compound & symmetry & method & result \\
\hline
Hf11N12 & P-1 & PBEsol & magnetic moment per formula unit 0.00 μB \\
CeRhIn5 & P4/mmm, No. 123 & HSEsol & net magnetic moment per f.u. 0.96 μB \\
GdNb4Ge & Cmcm, No. 63 & r²SCAN & total spin moment 7.75 μB per formula unit \\
Ca2Si & P-62m & r²SCAN+rVV10 & net magnetic moment per f.u. 0.00 μB \\
MoCoSi & Cmcm & r²SCAN & total moment μ_tot 0.00 μB per formula unit \\
EuIr4In2Ge4 & I-42m, No. 121 & r²SCAN & total moment μ_tot 0.00 μB per formula unit \\
AgInS2 & R3m, No. 160 & r²SCAN & magnetic moment 0.00 μB/formula unit \\
BaAl2Si2O8 & P-3, No. 147 & r²SCAN & net moment 0.00 μB/formula unit \\